Within DFT-PBE, fcc Ca (at 1 GPa) is found to have an electronic density of states near the Fermi level (within about 0.2 eV) of 1.147 states/eV per atom, a Fermi velocity averaged over the Fermi surface of 3.675 10⁵ m/s, a Drude plasma energy ħω_p averaged over directions of 4.298 eV and a direction-averaged ρλ of 11.12 10⁻¹⁶ Ω m². Within DFT-PBEsol, Au2PbSb [Pmc21] is found to have a cell volume per atom of 22.6 Å3/atom. Within DFT-PBE, tetragonal SnSb [I4mm] is found to have an electronic density of states near the Fermi level (within about 0.2 eV) of 0.363 states/eV per atom, a Fermi velocity averaged over the Fermi surface of 11.83 10⁵ m/s, a Drude plasma energy ħω_p averaged over directions of 6.785 eV, an in-plane Drude plasma frequency of 8.084 eV, an unscreened plasma frequency along c of 2.720 eV and a direction-averaged ρλ of 13.62 10⁻¹⁶ Ω m². rhombohedral Cs₂TlAsI₆ [R3̄] was studied in r2SCAN+rVV10, where its ΔHf equals -0.95 eV per atom. A sheet of SnBiSbTe4 (two layers, parallel, Te over Bi) was studied in rVV10, where its bilayer binding energy equals 0.368 J m-2. hexagonal VBeSi [P6₃/mmc] was studied in DFT-r2SCAN, where its mass density equals 4.31 g cm⁻³, its formation energy ΔEcp relative to the most competing phases equals 223 meV atom⁻¹, its E_coh per atom equals 4.62 eV per atom and its density of states at the Fermi energy equals 0.53 per eV per atom. Within DFT-PBEsol, hexagonal La2O3 [P-3m1] (+2.4% biaxial strain in the (0001) plane) is found to have a min. optical phonon freq. at Γ (imag. as negative) of 103.8 cm^-1. tetragonal W₂Al₃ [I4/mmm] was studied in DFT-PBEsol, where its basal-plane ρλ equals 11.35 10⁻¹⁶ Ω m², its out-of-plane (c-axis) ρλ product equals 14.30 10⁻¹⁶ Ω m² and its Poisson's ratio (Hill) equals 0.325.